{"compound": "Hf₅Ni₈Ga₃", "space_group": "Pm3̄m, cubic", "method": "GGA-PBE", "ρ_calc [g cm⁻³]": 11.05, "energy relative to competing phases [meV per atom]": 115, "cohesive energy [eV atom⁻¹]": 5.34, "D(EF) [per eV per atom]": 0.68}
{"compound": "SrPt5", "space_group": "P6/mmm", "method": "GGA-PBE", "ρ_calc [g cm⁻³]": 15.39, "energy relative to competing phases [meV per atom]": -113, "cohesive energy [eV atom⁻¹]": 5.42, "D(EF) [per eV per atom]": 0.57, "expt.": "density 16.14 g/cm³ (Cu5Ca type)"}
{"compound": "AgMnF₃", "space_group": "R3̄c, rhombohedral", "method": "r2SCAN+U", "ρ_calc [g cm⁻³]": 5.39, "energy relative to competing phases [meV per atom]": 25}
{"compound": "cesium hexafluoromanganate(IV) (Cs₂MnF₆)", "space_group": "Fm3̄m, cubic", "method": "r2SCAN+U+rVV10", "ρ_calc [g cm⁻³]": 4.21, "expt.": "density 4.068 g/cm³ (K2PtCl6 type, X-ray density)"}
{"compound": "Ca₄Rh₅Si₃", "space_group": "C2/m, monoclinic", "method": "r²SCAN", "ρ_calc [g cm⁻³]": 6.13, "energy relative to competing phases [meV per atom]": 131, "cohesive energy [eV atom⁻¹]": 4.84, "D(EF) [per eV per atom]": 0.45}
{"compound": "PdCuH2", "space_group": "P-4m2", "method": "r²SCAN", "ρ_calc [g cm⁻³]": 8.31, "cohesive energy [eV atom⁻¹]": 3.15, "D(EF) [per eV per atom]": 0.245}
{"compound": "MgPd2Ag", "space_group": "Fm-3m", "method": "r²SCAN", "ρ_calc [g cm⁻³]": 9.04, "cohesive energy [eV atom⁻¹]": 3.63, "D(EF) [per eV per atom]": 0.169}
{"compound": "LaFe2O6", "space_group": "P-31m", "method": "r²SCAN", "ρ_calc [g cm⁻³]": 5.34, "energy relative to competing phases [meV per atom]": -32, "cohesive energy [eV atom⁻¹]": 5.42}
{"compound": "CeTa₂B₃", "space_group": "Cmcm, orthorhombic", "method": "GGA-PBE", "ρ_calc [g cm⁻³]": 10.63, "energy relative to competing phases [meV per atom]": 29, "cohesive energy [eV atom⁻¹]": 7.22, "D(EF) [per eV per atom]": 0.81}
{"compound": "NbAuZn", "space_group": "P6₃/mmc, hexagonal", "method": "r²SCAN", "ρ_calc [g cm⁻³]": 12.12, "energy relative to competing phases [meV per atom]": 66, "cohesive energy [eV atom⁻¹]": 3.90, "D(EF) [per eV per atom]": 0.62}
{"compound": "CoMn₂F₆", "space_group": "C2/m, monoclinic", "method": "PBE+U", "ρ_calc [g cm⁻³]": 3.69}
{"compound": "Ag₂MnO₂", "space_group": "R3̄m, rhombohedral", "method": "r2SCAN+rVV10", "ρ_calc [g cm⁻³]": 7.75, "energy relative to competing phases [meV per atom]": 64, "cohesive energy [eV atom⁻¹]": 4.28, "D(EF) [per eV per atom]": 0.33}
{"compound": "dolomite calcium magnesium carbonate", "method": "r²SCAN", "ρ_calc [g cm⁻³]": 2.88, "cohesive energy [eV atom⁻¹]": 5.93, "expt.": "density 2.87 g/cm³ (dolomite)"}
{"compound": "cesium phosphate (Cs₃PO₄)", "space_group": "I4̄2m, tetragonal", "method": "r²SCAN", "ρ_calc [g cm⁻³]": 4.47, "energy relative to competing phases [meV per atom]": 75, "cohesive energy [eV atom⁻¹]": 4.37}
{"compound": "ordered ZrCd₀.₅Zn₀.₅", "space_group": "Fm3̄m, cubic", "method": "r²SCAN", "ρ_calc [g cm⁻³]": 7.47, "energy relative to competing phases [meV per atom]": 46, "cohesive energy [eV atom⁻¹]": 3.66, "D(EF) [per eV per atom]": 0.16}
{"compound": "Na₂Os₂O₉", "space_group": "R3̄, rhombohedral", "method": "r²SCAN", "ρ_calc [g cm⁻³]": 4.89, "energy relative to competing phases [meV per atom]": 96, "cohesive energy [eV atom⁻¹]": 4.55}